{"compound": "CuBaSb", "space_group": "P-6m2, #187", "method": "r²SCAN+rVV10", "absorption of a small sphere in water (400 to 700 nm) [μm²/μm³]": 14, "absorption of a small sphere in water (700 to 1350 nm) [μm²/μm³]": 0.51}
{"compound": "CrCoS2", "space_group": "P-4m2, #115", "method": "r²SCAN+rVV10", "log moment slope with log volume": 0.42, "hydrostatic bulk modulus [GPa]": 27.9}
{"compound": "CdSe(0001)B (P63mc)/Bi2Te2Se(0001) (R-3m) stack, fit 2", "method": "r²SCAN+rVV10 with HSE06 band edges", "valence offset (film less substrate) [eV]": 0.216, "conduction offset (film less substrate) [eV]": 1.38}
{"compound": "Mg7Sc3N2", "space_group": "P-3m1, #164", "method": "r2SCAN meta-GGA", "resistivity at 300 K of a square wire 8 nm wide in r2SCAN [μΩ cm]": 21.2, "product of density and phonon-limited resistivity at 300 K [μΩ cm g/cm³]": 35.6}
{"compound": "P3121 GaPO4(10-10) on Pbca HfO2(011)", "method": "r²SCAN+rVV10 with HSE06 band edges", "valence offset (film less substrate) [eV]": -3.40, "conduction offset (film less substrate) [eV]": -2.70}
{"compound": "C13H10NO2P", "space_group": "C2", "method": "r²SCAN+rVV10", "elastic constant (C11) [GPa]": 16.9, "elastic constant (C12) [GPa]": 10.7, "elastic constant (C13) [GPa]": 4.8, "elastic constant (C22) [GPa]": 25.1, "elastic constant (C23) [GPa]": 8.3, "elastic constant (C33) [GPa]": 22.6}
{"compound": "Pna21 BiInO3(100) on I-42d AgAlSe2(110)", "method": "r²SCAN+rVV10 with HSE06 band edges", "valence offset (film less substrate) [eV]": -1.34, "conduction offset (film less substrate) [eV]": 0.182}
{"compound": "AlW6Ti", "space_group": "P4/mmm, #123", "method": "MACE-MPA-0 (machine-learned potential)", "volume [Å³/atom]": 15.8}
{"compound": "SnPdBa4", "space_group": "C2/c, #15", "method": "r2SCAN meta-GGA", "electrons per atom (filled shells, Ba 5p)": 6.0, "band centre from the Fermi level (filled shells, Ba 5p) [eV]": -14.48, "electrons per atom (filled shells, Pd 4d)": 9.7, "band centre from the Fermi level (filled shells, Pd 4d) [eV]": -2.77, "electrons per atom (filled shells, Sn 5s)": 1.8, "band centre from the Fermi level (filled shells, Sn 5s) [eV]": -6.63}
{"compound": "SnGaAg14", "space_group": "Amm2, #38", "system": "neutral Ag-site vacancy (site 1 of 7), 32-atom cell", "method": "DFT (PBEsol)", "density of states within about 0.4 eV of the Fermi level [states/eV per atom]": 0.300}
{"compound": "Ta3Bi7O18", "space_group": "P1, #1", "method": "r2SCAN meta-GGA", "elastic constant (C45) [GPa]": 2.1, "elastic constant (C46) [GPa]": 11.8, "elastic constant (C56) [GPa]": 0.8}
{"compound": "Sn6SbAs2Te3", "space_group": "C2/m, #12", "method": "r²SCAN+rVV10", "absorption of a small sphere in water (400 to 700 nm) [μm²/μm³]": 7.9, "absorption of a small sphere in water (700 to 1350 nm) [μm²/μm³]": 3.2}
{"compound": "MgOs3B4", "space_group": "Cmcm", "method": "r2SCAN meta-GGA", "permittivity at 633 nm (ε1)": 12, "permittivity at 633 nm (ε2)": 12}
{"compound": "PtZr6Sb2", "space_group": "P-62m, #189", "system": "+1.2% biaxial strain in the (11-20) plane", "method": "SevenNet-l3i5 (machine-learned potential)", "lowest optical phonon at the zone centre (negative if imaginary) [cm⁻¹]": 60.36}
{"compound": "La5C2I9", "space_group": "P-1, #2", "method": "r²SCAN+rVV10", "formation energy [eV/atom]": -1.54}
{"compound": "amorphous Al0.6Y0.4O1.5/3C-SiC", "method": "r²SCAN with hybrid band edges", "remark": "a learned potential made the glass; this method failed its lab check", "electron barrier [eV]": 2.871, "hole barrier [eV]": 1.544}